Simulation summary

* RbCu₂CrS₄ (space group Ama2, #40): r2SCAN electronic DOS at the Fermi energy 0.31 per eV per atom
* LiInMo₃O₈ (space group P3m1, #156), for T = 600 K: r2SCAN+U κL,a 8.6 W/(m·K), b-axis lattice thermal conductivity 8.6 W/(m·K), c-axis phonon thermal conductivity kph 4.7 W/(m·K)